{"formula": "BiPd₂Te₂", "sg": "P6₃/mmc", "xc": "r²SCAN", "ρ_calc [g/cm3]": 9.16, "decomposition energy ΔEd (compound minus competing phases) [meV per atom]": 31, "crystal binding energy relative to isolated atoms [eV atom⁻¹]": 3.33, "N(EF) [per eV per atom]": 0.50}
{"formula": "Be₄Se₅Zn", "sg": "C2", "xc": "r2SCAN+rVV10", "ρ_calc [g/cm3]": 4.57, "decomposition energy ΔEd (compound minus competing phases) [meV per atom]": 13, "crystal binding energy relative to isolated atoms [eV atom⁻¹]": 3.98}